Calculated properties

DFT (r2SCAN) predicts that Ta$_{2}$TiW$_{3}$ (space group P4/mmm) (remark: metallic, and in good metals electrons carry most of the heat) has an electronic thermal conductivity by Wiedemann Franz at 300 K of 53 W/(m K), a bulk over shear modulus of 3.67, a longitudinal sound speed of 4.46 km/s, a transverse sound speed of 1.99 km/s, a mean sound speed of 2.25 km/s, a Debye temperature of 263 K and a minimum lattice thermal conductivity of 0.72 W/(m K). DFT (r2SCAN) predicts that LaPdPb (space group P-62m) (remark: metallic, and in good metals electrons carry most of the heat) has an electronic thermal conductivity by Wiedemann Franz at 300 K of 14 W/(m K), a bulk over shear modulus of 2.27, a longitudinal sound speed of 3.57 km/s, a transverse sound speed of 1.88 km/s, a mean sound speed of 2.10 km/s, a Debye temperature of 214 K and a minimum lattice thermal conductivity of 0.48 W/(m K). r2SCAN+rVV10 gives La$_{2}$SbTe (space group P4/mmm) (remark: metallic, and in good metals electrons carry most of the heat) an electronic thermal conductivity by Wiedemann Franz at 300 K (r2SCAN) of 31 W/(m K), a bulk over shear modulus of 1.86, a longitudinal sound speed of 4.01 km/s, a transverse sound speed of 2.24 km/s, a mean sound speed of 2.50 km/s, a Debye temperature of 229 K and a minimum lattice thermal conductivity of 0.45 W/(m K). DFT (r2SCAN) gives La$_{2}$Rh$_{3}$Zn (space group R-3m) (remark: metallic, and in good metals electrons carry most of the heat) an electronic thermal conductivity by Wiedemann Franz at 300 K of 22 W/(m K), a bulk over shear modulus of 3.28, a longitudinal sound speed of 4.15 km/s, a transverse sound speed of 1.93 km/s, a mean sound speed of 2.17 km/s, a Debye temperature of 243 K and a minimum lattice thermal conductivity of 0.63 W/(m K). DFT (r2SCAN) gives IrSi$_{3}$Y (space group I4mm) (remark: metallic, and in good metals electrons carry most of the heat) an electronic thermal conductivity by Wiedemann Franz at 300 K of 29 W/(m K), a bulk over shear modulus of 2.12, a longitudinal sound speed of 5.64 km/s, a transverse sound speed of 3.03 km/s, a mean sound speed of 3.39 km/s, a Debye temperature of 392 K and a minimum lattice thermal conductivity of 0.98 W/(m K). DFT (r2SCAN) predicts that GeMo$_{3}$Nb$_{3}$Sn (space group R3) (remark: metallic, and in good metals electrons carry most of the heat) has an electronic thermal conductivity by Wiedemann Franz at 300 K of 13 W/(m K), a bulk over shear modulus of 1.95, a longitudinal sound speed of 6.12 km/s, a transverse sound speed of 3.38 km/s, a mean sound speed of 3.76 km/s, a Debye temperature of 438 K and a minimum lattice thermal conductivity of 1.1 W/(m K). DFT (r2SCAN) gives N$_{6}$Ta$_{5}$ (space group P6$_{3}$/mcm) (T = 300 K) (remark: metallic, and in good metals electrons carry most of the heat; the lattice part leaves out scattering by electrons, so may be too high) an electronic thermal conductivity by Wiedemann Franz at 300 K of 5.3 W/(m K), a lattice thermal conductivity (a) of 12 W/(m K), a lattice thermal conductivity (b) of 12 W/(m K) and a lattice thermal conductivity (c) of 8.6 W/(m K). DFT (r2SCAN) gives B$_{6}$Ti$_{2}$V (space group P6/mmm) (remark: metallic, and in good metals electrons carry most of the heat) an electronic thermal conductivity by Wiedemann Franz at 300 K of 100 W/(m K), a bulk over shear modulus of 1.04, a longitudinal sound speed of 11.4 km/s, a transverse sound speed of 7.43 km/s, a mean sound speed of 8.15 km/s, a Debye temperature of 1200 K and a minimum lattice thermal conductivity of 3.6 W/(m K).